CuPSr (space group P63/mmc, hexagonal) by r²SCAN -> interband absorption edge 1.69 eV, solar energy absorption of an opaque layer 63 %, visible light transmittance of a 10 nm film 25 %, spectral width of the hyperbolic regime 0.00 eV, absorptive part ε_2 of the interband dielectric function averaged from 800 to 2500 nm 0.05